According to r²SCAN, LiAg$_{3}$O$_{2}$ [Ibam, #72] (calculated at 300 K) has a lattice contribution to the thermal conductivity along a within one grain of size 100 nm of 1.5 W/(m K), an intragrain lattice thermal conductivity along b for a grain size of 100 nm of 1.4 W/(m K) and a lattice contribution to the thermal conductivity along c within one grain of size 100 nm of 3.8 W/(m K).
According to r²SCAN, Ti3CrMn2C [Fd-3m] has a cell volume per atom of 13.5 Å³/atom.
At the r²SCAN level, Ni$_{5}$InGa$_{2}$ [I4/mmm, #139] shows a density of electronic states at ε$_{F}$ of 0.56 per eV per atom.
At the PET-OMat-S (machine-learned potential) level, Ti$_{3}$Ru$_{5}$ [P4/mmm, #123] shows an incompressibility of 214 GPa.